First-principles data

With PET-OMat-S (machine-learned potential), we obtain for YNiZn3 (space group No. 11) a volume of the conventional unit cell of 172.1 Å³ and a number of formula units Z of 2.
Calculations on Li6Sb2Se3S3 (space group P1) with PBEsol yield a volume of the unit cell (14 atoms) of 291.3 Å³.
Calculations on Ti5Al (space group No. 65) with PET-MAD-S 1.6 (machine-learned potential) yield a unit-cell volume (Z = 2) of 203.0 Å³.
Calculations on CoNiSi4 (space group C2/m) with GFN1-xTB (tight binding) yield a cell volume of 170.0 Å³ and a number of formula units Z of 2.
With PBEsol, we obtain for MoRu (space group No. 187) a cell volume of 28.56 Å³ and a number of atoms in the cell of 2.
Calculations on Cs4RbAu5 (space group No. 83) with HSEsol yield a unit cell volume of 366.5 Å³ and a number of formula units Z of 1.
Calculations on CsCl-type LaHg (space group Pm-3m) with PBEsol yield a cell volume of 56.59 Å³ and a number of atoms in the cell of 2.
With r2SCAN+U, we obtain for Mg2VF6 (space group No. 136) a unit-cell volume (Z = 2) of 205.2 Å³.
Calculations on LaBiO4 (space group C2/c) with MACE-MPA-0+D3(BJ) (machine-learned potential) yield a volume of the conventional unit cell of 358.0 Å³ and a number of atoms in the cell of 24.
With r2SCAN+SOC, we obtain for YCu4Zn2 (space group I4/mmm) a unit-cell volume of 202.0 Å³, a number of atoms in the cell of 14 and a volume per atom of 14.43 Å³.
Calculations on RbCo2SbBr8 (space group R-3) with r2SCAN+U+rVV10 yield a cell volume V (hexagonal axes) of 1122 Å³ and a number of formula units Z of 3.
Calculations on NbCoRuAl (space group No. 216) with r²SCAN yield a unit cell volume (Z = 4) of 223.7 Å³.